DFT results

HSE06+D3 run on cubic Zn3BeTe4 (P-43m) finished: conventional cell volume (8 atoms) = 206.9 Å³
GAM run on tetragonal ordered Hf0.75Ti0.25O2 (I-42m) finished: unit-cell volume = 270.1 Å³, number of atoms in the cell = 24
HSE run on FeSi4As4 (P1) finished: conventional cell volume (9 atoms) = 160.0 Å³, volume per atom = 17.78 Å³
r²SCAN run on cubic Cs2InCrCl6 (Fm-3m) (remark: not the ground state) finished: volume of the conventional unit cell (Z = 4) = 1212 Å³, volume per atom = 30.29 Å³
PET-OMat-S (machine-learned potential) run on tetragonal Ba2NbTiO6 (P4/mmm) finished: unit cell volume (10 atoms) = 137.6 Å³
SevenNet-l3i5+D3(BJ) (machine-learned potential) run on CdHg2Zn3O6 (Cm) finished: unit-cell volume = 348.7 Å³, number of atoms in the cell = 24, volume per atom = 14.53 Å³
r²SCAN run on orthorhombic AgSbO (Pnma) finished: conventional cell volume (12 atoms) = 254.8 Å³
r²SCAN+rVV10 run on tetragonal Ag2CdSiTe4 (I-42m) finished: unit cell volume (16 atoms) = 495.7 Å³
r²SCAN+rVV10 run on monoclinic Al3Te2Se2 (C2/m) finished: volume of the unit cell (14 atoms) = 326.4 Å³, volume per atom = 23.32 Å³
GGA-PBEsol run on trigonal RbCdInBr6 (P312) finished: unit-cell volume (Z = 1) = 324.9 Å³
r²SCAN run on monoclinic ScRe2O6 (P21/c) finished: volume of the conventional unit cell = 200.3 Å³, number of formula units Z = 2
PW91 run on rhombohedral Cd4HgS5 (R3m) finished: unit cell volume (hexagonal axes) = 789.6 Å³, number of formula units Z = 3, volume per atom = 26.32 Å³
r²SCAN run on VRuIrPt (Pmmm) finished: cell volume = 55.50 Å³, number of atoms in the cell = 4
r²SCAN run on cubic PdTe (palladium monotelluride) (Fm-3m) finished: unit cell volume (Z = 4) = 172.7 Å³
r²SCAN+rVV10 run on monoclinic TlSmGeS4 (P21/m) finished: unit cell volume = 349.4 Å³, number of atoms in the cell = 14
GGA-PBEsol run on MgLa2TiO6 (P21/c) finished: unit cell volume (Z = 2) = 240.8 Å³
GGA-PBEsol run on orthorhombic InAl2Sb3 (Imm2) finished: volume of the unit cell = 371.5 Å³, number of atoms in the cell = 12, volume per atom = 30.95 Å³
r²SCAN+rVV10 run on monoclinic B2S2O9 (C2) finished: unit cell volume (Z = 2) = 271.7 Å³, volume per atom = 10.45 Å³
r²SCAN run on Ni2Cu5 (C2/m) finished: conventional cell volume (14 atoms) = 155.2 Å³
r²SCAN+rVV10 run on 2H-barium nickel trioxide (P63/mmc) finished: unit cell volume = 130.0 Å³, number of formula units Z = 2
PBE+D3(BJ) run on Al8Se5S3 (P3m1) finished: volume of the conventional unit cell = 373.7 Å³, number of formula units Z = 1
PBE+D3(BJ) run on Zr4S5Se3 (P3m1) finished: unit cell volume = 271.4 Å³, number of formula units Z = 1
HSE run on Co2Zn2Ge (P-3m1) finished: unit cell volume (Z = 1) = 66.56 Å³
GGA-PBEsol run on hexagonal TiPtAl (P63/mmc) finished: unit cell volume = 90.00 Å³, number of atoms in the cell = 6, volume per atom = 15.00 Å³
HISS run on La3BiTe2 (C2/m) finished: cell volume = 416.4 Å³, number of formula units Z = 2
GGA-PBE run on rhombohedral VFe2Rh (R-3m) finished: unit-cell volume (hexagonal axes) = 436.0 Å³, number of formula units Z = 9, volume per atom = 12.11 Å³
r²SCAN+rVV10 run on monoclinic Hg2TcI8 (C2/m) finished: volume of the unit cell (Z = 2) = 847.9 Å³
GGA-PBEsol run on tetragonal Ni5SiAs (P4/mmm) finished: volume of the conventional unit cell = 80.36 Å³, number of formula units Z = 1
r²SCAN0 run on Er6AuAl5O18 (P21) finished: volume of the unit cell (60 atoms) = 618.6 Å³, volume per atom = 10.31 Å³
GGA-PBE run on cubic KNbO3 (potassium niobium oxide) (Pm-3m) finished: conventional cell volume (Z = 1) = 65.24 Å³
r²SCAN+rVV10 run on tetragonal BaSrTa2N2Se4 (I4mm) finished: conventional cell volume = 442.5 Å³, number of atoms in the cell = 20
r²SCAN run on La3LuNi4Sn2 (Amm2) finished: unit cell volume = 430.9 Å³, number of formula units Z = 2